| crystal | space group | functional | remark | bulk over shear modulus | longitudinal sound speed [km/s] | transverse sound speed [km/s] | mean sound speed [km/s] | Debye temperature [K] | minimum lattice thermal conductivity [W/(m K)] |
|---|---|---|---|---|---|---|---|---|---|
| Ta2RhPd | #139 | r2SCAN | metallic, and in good metals electrons carry most of the heat | 2.99 | 4.81 | 2.32 | 2.60 | 309 | 0.83 |
| Rb2KMoF6 | #225 | r²SCAN+U | - | 2.68 | 3.98 | 1.99 | 2.23 | 250 | 0.63 |
| TaNiAu2 | P4mm | r2SCAN | metallic, and in good metals electrons carry most of the heat | 5.41 | 3.68 | 1.42 | 1.61 | 191 | 0.58 |
| Y4ScZn5 | #123 | r2SCAN | metallic, and in good metals electrons carry most of the heat | 1.71 | 4.69 | 2.69 | 2.99 | 318 | 0.72 |
| Pt3InB | #166 | r2SCAN | metallic, and in good metals electrons carry most of the heat | 3.23 | 3.68 | 1.72 | 1.94 | 229 | 0.62 |
| ScPtSn | #190 | r2SCAN | metallic, and in good metals electrons carry most of the heat | 2.14 | 4.55 | 2.44 | 2.72 | 302 | 0.73 |
| CuAg8 | #139 | r2SCAN | metallic, and in good metals electrons carry most of the heat | 3.47 | 3.81 | 1.74 | 1.96 | 228 | 0.62 |
| Ti2Ir2Sn | P4/mbm | r2SCAN | metallic, and in good metals electrons carry most of the heat | 2.60 | 4.91 | 2.48 | 2.78 | 324 | 0.84 |